A vacancy of O next to interstitial H in Si2N2O (Cmc21) was studied in r2SCAN meta-GGA (remark: v_O–H_i(+3) is lower with its parts further apart; the atom fills the vacancy), where its transition level ε(3+/+) measured from the VBM equals -0.70 eV. Within DD-RSH-CAM, substitutional Cl on the O site in tetragonal Al2Sn(BO3)2F2 (I4_1/amd) (site 32i at 0.1 0.13 0.72) (remark: further charges may be stable) is found to have a transition level ε(+/0) measured from the VBM of 4.92 eV, a transition level ε(+/0) measured down from the CBM of 2.46 eV, a transition level ε(0/-) measured from the VBM of 5.25 eV and a transition level ε(0/-) measured down from the CBM of 2.12 eV. Within r2SCAN with HSE06 band edges, a vacant Ca site in rhombohedral CaSc2TiO6 (R3) is found to have a transition level ε(-/2-) measured from the VBM of 1.31 eV and a transition level ε(-/2-) measured down from the CBM of 3.90 eV. Within r2SCAN meta-GGA, C on O's site next to F on O's site in bixbyite In2O3 (Ia-3) (remark: the host may rearrange around C_O–F_O(+5); C_O–F_O(+5) may not be converged) is found to have a transition level ε(5+/3+) measured from the VBM of 1.02 eV. Within HSE06 hybrid DFT, Sn on Bi's site in LuBiO3 (C2/c) is found to have a transition level ε(+/-) measured from the VBM of 2.53 eV and a transition level ε(+/-) measured down from the CBM of 1.57 eV. Within r2SCAN+rVV10 with HSE06 band edges, a vacant Te site in tetragonal Cd3BeTe4 (I-42m) is found to have a transition level ε(2+/0) measured from the VBM of 0.59 eV, a transition level ε(2+/0) measured down from the CBM of 1.47 eV, a transition level ε(0/2-) measured from the VBM of 1.74 eV and a transition level ε(0/2-) measured down from the CBM of 0.33 eV. Within r2SCAN with HSE06 band edges, interstitial S in Y2ZnS4 (Pnma) (remark: further charges may be stable) is found to have a transition level ε(4+/2+) measured from the VBM of 0.21 eV, a transition level ε(4+/2+) measured down from the CBM of 3.17 eV, a transition level ε(2+/0) measured from the VBM of 0.47 eV, a transition level ε(2+/0) measured down from the CBM of 2.91 eV, a transition level ε(0/2-) measured from the VBM of 2.17 eV and a transition level ε(0/2-) measured down from the CBM of 1.21 eV. Substitutional O on the Te site in monoclinic Bi2Te3 (bismuth telluride) (C2/m) (site 4i at 0.36 0 0.5) was studied in r2SCAN+rVV10 with HSE06 band edges, where its transition level ε(2+/0) measured from the VBM equals 0.09 eV and its transition level ε(2+/0) measured down from the CBM equals 0.45 eV. Within DD-RSH-CAM, a K interstitial in scheelite-type potassium periodate (remark: further charges may be stable) is found to have a transition level ε(+/0) measured from the VBM of 5.98 eV and a transition level ε(+/0) measured down from the CBM of 1.52 eV. Within HSE06 hybrid DFT, P on Al's site in amorphous Al2O3 (mean over sites) (remark: this method failed its lab check; a learned potential made the glass) is found to have a transition level ε(2+/0) measured from the VBM of 3.16 eV and a transition level ε(2+/0) measured down from the CBM of 2.30 eV. Antisite Te on the In sublattice in chalcopyrite copper indium telluride was studied in r2SCAN+rVV10 with HSE06 band edges, where its transition level ε(+/0) measured from the VBM equals 0.33 eV, its transition level ε(+/0) measured down from the CBM equals 0.70 eV, its transition level ε(0/-) measured from the VBM equals 0.63 eV and its transition level ε(0/-) measured down from the CBM equals 0.39 eV. Substitutional Dy on the Zn site in tetragonal Zn3BeSe4 (I-42m) (site 2a at 0 0 0) was studied in HSE06 hybrid DFT (remark: further charges may be stable; 4f levels left out), where its transition level ε(+/-) measured from the VBM equals 2.87 eV and its transition level ε(+/-) measured down from the CBM equals 0.10 eV. A Be interstitial in tetragonal HgBeSe2 (I-42d) was studied in DD-RSH-CAM (remark: further charges may be stable), where its transition level ε(2+/0) measured from the VBM equals 2.08 eV and its transition level ε(2+/0) measured down from the CBM equals 0.09 eV. Within HSE06 hybrid DFT, C on O's site in La2SiO5 (P21/c) (site 4e at 0.29 0.07 0.37) is found to have a transition level ε(4+/3+) measured from the VBM of 2.66 eV, a transition level ε(4+/3+) measured down from the CBM of 3.57 eV, a transition level ε(3+/2+) measured from the VBM of 3.06 eV, a transition level ε(3+/2+) measured down from the CBM of 3.17 eV, a transition level ε(-/2-) measured from the VBM of 3.75 eV and a transition level ε(-/2-) measured down from the CBM of 2.48 eV. Substitutional Sr on the Ag site in trigonal ordered AgIn0.5Ga0.5O2 (P-3m1) was studied in r2SCAN with HSE06 band edges, where its transition level ε(+/0) measured from the VBM equals 1.70 eV and its transition level ε(+/0) measured down from the CBM equals 0.05 eV. Substitutional O on the As site in monoclinic CdGeAsP (Cc) was studied in HSE06 hybrid DFT (remark: further charges may be stable), where its transition level ε(+/-) measured from the VBM equals 0.73 eV and its transition level ε(+/-) measured down from the CBM equals 0.30 eV. Within DD-RSH-CAM, substitutional Zr on the Al site in yttrium aluminum garnet (YAG) (site 16a at 0 0 0) (remark: further charges may be stable) is found to have a transition level ε(+/0) measured from the VBM of 7.19 eV, a transition level ε(+/0) measured down from the CBM of 0.95 eV, a transition level ε(0/-) measured from the VBM of 7.35 eV and a transition level ε(0/-) measured down from the CBM of 0.80 eV. Si on B's site in YB3O6 (Ibam) (site 8j at 0.12 0.31 0) was studied in HSE06 hybrid DFT, where its transition level ε(+/-) measured from the VBM equals 4.53 eV and its transition level ε(+/-) measured down from the CBM equals 2.40 eV. A vacant Sb site in half-Heusler TaRuSb was studied in HSE06 hybrid DFT, where its transition level ε(2-/3-) measured from the VBM equals 1.14 eV. Within HSE06 hybrid DFT, Cu vacancy in stannite Cu2HgSiTe4 (I-42m) is found to have a transition level ε(0/-) measured from the VBM of 0.02 eV and a transition level ε(0/-) measured down from the CBM of 0.82 eV. Within r2SCAN with HSE06 band edges, an O interstitial in zircon-type terbium phosphate (remark: 4f levels left out) is found to have a transition level ε(+/0) measured from the VBM of 1.07 eV, a transition level ε(+/0) measured down from the CBM of 6.81 eV, a transition level ε(0/-) measured from the VBM of 3.76 eV, a transition level ε(0/-) measured down from the CBM of 4.12 eV, a transition level ε(-/2-) measured from the VBM of 3.88 eV and a transition level ε(-/2-) measured down from the CBM of 4.00 eV. Within DD-RSH-CAM, a vacant Br site in rhombohedral ordered MgBr0.5Cl1.5 (R-3m) (remark: further charges may be stable) is found to have a transition level ε(+/0) measured from the VBM of 5.74 eV, a transition level ε(+/0) measured down from the CBM of 2.68 eV, a transition level ε(0/-) measured from the VBM of 6.12 eV and a transition level ε(0/-) measured down from the CBM of 2.29 eV. Substitutional F on the O site in orthorhombic RbH2PO2 (rubidium hypophosphite) (Pnma) was studied in HSE06 hybrid DFT, where its transition level ε(+/-) measured from the VBM equals 3.99 eV and its transition level ε(+/-) measured down from the CBM equals 2.79 eV. Within HSE06 hybrid DFT, substitutional Sr on the Ag site in trigonal ordered AgGa0.5Al0.5O2 (P-3m1) is found to have a transition level ε(+/0) measured from the VBM of 2.37 eV and a transition level ε(+/0) measured down from the CBM of 0.06 eV.